DFT results

LDA predicts that Mg2Pd3Ga2Sn2 (No. 156) has a unit cell volume (9 atoms) of 169.7 Å³.
r2SCAN+rVV10 gives vacancy-ordered layered perovskite Cs3Bi2Br9 a volume of the conventional unit cell of 528.9 Å³ and a number of formula units Z of 1.
r2SCAN+U gives In2VO5 (No. 33) a unit cell volume of 374.7 Å³, a number of formula units Z of 4 and a volume per atom of 11.71 Å³.
r2SCAN predicts that Y3BiS6 (P21/m) has a volume of the unit cell (20 atoms) of 480.6 Å³.